According to HSE06 + SOC, an In₀.₆₂₅Al₀.₃₇₅As₀.₈₁₂₅Sb₀.₁₈₇₅/InₓGa₁₋ₓAs (x = 0.875) heterostructure, (001) orientation, at the in-plane lattice constant of In₀.₈₇₅Ga₀.₁₂₅As has an electron barrier from the first layer into the second of -0.503 eV, a hole barrier from the first layer into the second of 0.006 eV, a computed first layer's gap of 0.838 eV and a computed second layer's gap of 0.341 eV.

At the HSE06 + SOC level, a gallium arsenide/Al₀.₃₇₅Ga₀.₆₂₅P₀.₆₈₇₅Sb₀.₃₁₂₅ heterostructure, (001) orientation, at the in-plane lattice constant of GaAs shows an electron barrier from the first layer into the second of 0.259 eV, a hole barrier from the first layer into the second of -0.030 eV, a computed first layer's gap of 1.304 eV and a computed second layer's gap of 1.533 eV.